According to r2SCAN+U fit to orders, cubic perovskite AgNiF3 (Pm-3m) (transition: Néel) has a θCW (fit to energies of magnetic configurations) of -325 K, a magnon bandwidth W from a fit to the energies of magnetic configurations of 78 meV and a spin-wave velocity vsw from exchange constants fitted to different magnetic orders of 26.9 km s⁻¹.